At the r2SCAN meta-GGA level, hexagonal ScCo6As4 (#187) shows a ħω_p of 1.33 eV, a v_F,rms of 1.47 ×10⁵ m/s, a ρ·λ of 45.7 ×10⁻¹⁶ Ω m², a plasma frequency along the direction where it is lowest of 0.81 eV, an ω_p,max of 2.00 eV and a product of resistivity and electron mean free path along the most favourable axis of 21.6 ×10⁻¹⁶ Ω m². At the r2SCAN meta-GGA level, tetragonal Sc2RuBi (#123) shows a DOS at E_F of 0.28 per eV per atom. At the r2SCAN with HSE06 band edges level, Zn on Sr's site in Sr9Cu2Zn4O14 (C2/m) (site 4i at 0.19 0 0.73, in the growth that favours it most) shows a ΔE_f(q = +2) with the Fermi energy at the VBM of 1.10 eV, a ΔE_f(q = +1) with the Fermi energy at the VBM of 0.28 eV, a ΔE_f(q = 0) with the Fermi energy at the VBM of 1.19 eV, a ΔE_f(q = -1) with the Fermi energy at the VBM of 4.67 eV and a ΔE_f(q = -2) with the Fermi energy at the VBM of 8.20 eV. At the DFT (PBEsol) level, tetragonal La3V2O7 (#139) (remark: not the ground state) shows a DOS within ~0.4 eV of E_F of 0.534 states/eV per atom and an electron spin polarization in an energy window around E_F of 25.07 %. At the r2SCAN+rVV10 level, rhombohedral Sn2TeSe(10-11) (#160) (terminated by Sn over Te) shows an E_vac − E_F of 4.73 eV. At the r2SCAN meta-GGA level, trigonal ZnS (#156) shows a max. EO coefficient r_ij of 2.06 pm/V, a maximum electro-optic figure of merit n³r of 26.1 pm/V and a maximum electro-optic figure of merit n³r/ε (ε along the field) of 3.05 pm/V. At the r2SCAN+U level, tetragonal Ca2NiCoO6 (#87) shows a calculated insulating-spin bandgap of 1.07 eV. At the r2SCAN meta-GGA level, Ca2Pd6Ge (C2/m) shows an interband ε_2 at 3 eV of 9.9 and an interband ε_2 at 5 eV of 5.4. At the r2SCAN meta-GGA level, monoclinic La2IrPd (#11) shows an unscreened plasma energy of the conduction electrons of 4.22 eV, a smallest principal Drude plasma energy ħω_p of 3.79 eV, a lowest plasmon energy of 10.91 eV, a fraction of incident sunlight absorbed by an opaque specimen of 46 %, a light transmittance τ_v of a 10 nm layer of 20 % and a width of the energy range where the principal components of Re ε differ in sign of 0.00 eV. According to r2SCAN meta-GGA, Mg4FeRh5 (P4/mmm) has a G of 74.1 GPa, an E of 189 GPa, a Poisson's ratio of 0.28, a crystal density of 7.67 g/cc, a K of 141 GPa and a universal anisotropy of 0.21. According to HSE06 + spin-orbit coupling, NaNbN2 (R-3m) has an intrinsic electrical conductivity divided by the relaxation time at 900 K of 0.00012 ×10¹⁸ per Ω m s. At the r2SCAN meta-GGA level, ScZr2Ni (Cmcm) shows a width of the energy range where the principal components of Re ε differ in sign of 0.00 eV and an average interband ε₂ between 800 and 2500 nm of 47.